Simulation summary

AgCu4Pd15 (P4/mmm) by r2SCAN -> Im ε_inter at ħω = 3 eV 9.6, Im ε_inter at ħω = 5 eV 5.4
Al3AuNb2 (P6_3/mmc) by r2SCAN -> Im ε_inter at ħω = 0.5 eV 49, Im ε_inter at ħω = 0.75 eV 45, Im ε_inter at ħω = 1 eV 38, Im ε_inter at ħω = 1.25 eV 31, Im ε_inter at ħω = 1.5 eV 25, Im ε_inter at ħω = 2 eV 25